When BiCdIO2 (Pnma) is calculated with Meep, on r2SCAN with the gap of HSE06, the ER of the wire-grid polarizer (WGP) at 193 nm is 33.6 dB and the TM transmittance of the wire-grid polarizer at 193 nm is 26 %.
When Ag2BiSbSe4 (Cmme) is calculated with r²SCAN, the average DOS within approximately ±0.4 eV of the Fermi level is 0.162 states/eV per atom.
When Rb2PbUSe4 (P2/m) is calculated with r2SCAN+rVV10 shifted to the HSE06 gap, the refractive index approximately perpendicular to (001) at a wavelength of 589 nm is 2.32, the refractive index at 589 nm for light polarized at 5° to a is 2.60 and the refractive index n_b at 589 nm is 2.63.
When Ca2NO3P (Pnma) (start: r²SCAN) is calculated with GW (G0W0@r2SCAN), the computed energy band gap is 6.51 eV.
We ran r2SCAN+rVV10 on TlTeF5 (Pnma) and found that its principal component of the electric field gradient at the thallium site is 1.14 ×10²¹ V/m², its quadrupole asymmetry parameter for thallium is 0.16, its principal component of the electric field gradient at the tellurium site is -36.6 ×10²¹ V/m² and its quadrupole asymmetry parameter for tellurium is 0.02.
We ran GGA-PBEsol on Ag2O4SiZn (Pc) ((001)-plane biaxial strain: +1.6%) (remark: doubtful) and found that its hole conductivity effective mass (directional harmonic mean) is 4.060 m_0.
We ran r²SCAN on Cl2O2Sr2Zn (I4/mmm) and found that its mean Bader charge on strontium atoms is 1.60 e, its mean Bader charge on zinc atoms is 1.26 e, its mean Bader charge on oxygen atoms is -1.41 e and its mean Bader charge on chlorine atoms is -0.82 e.
We ran r2SCAN+SOC on double perovskite AlH6LiNa2 and found that its VB spin splitting is 0.00 meV, its valence-band spin-splitting strength α_v is 0.00 eV Å, its spin-splitting energy ΔE (CB) is 0.00 meV and its CB spin-splitting coefficient α is 0.00 eV Å.
We ran HSE on In substituting for Ge in Ge33.33O66.67 glass (remark: this method missed its lab check; a learned potential made the glass) and found that its standard deviation of the vertical 0 → -1 trap level above the valence band edge, taken over sites is 0.35 eV and its standard deviation of the vertical -1 → 0 trap level above the valence band edge, taken over sites is 0.13 eV.
We ran HSE on GaNbO4 (gallium niobate) (I-4) (+2% [110] uniaxial strain, lateral dimensions fixed) and found that its computed minimum vertical band gap is 6.510 eV.
We ran r2SCAN shifted to the HSE06 gap on Al2O9PuSr3 (P-3m1) and found that its computed optical absorption onset relative to E_g is 0.19 eV, its energy at which direct absorption first reaches 10 per micrometre is 3.52 eV, its α_direct at λ = 589 nm is 0.00 per μm and its maximum theoretical PV efficiency for a 0.5-micrometer-thick absorber (direct absorption only) is 11.3 %.
We ran r²SCAN on Mg5InSn3 (P63/mcm) and found that its computed energy gap including spin-orbit interaction is 0.00 eV.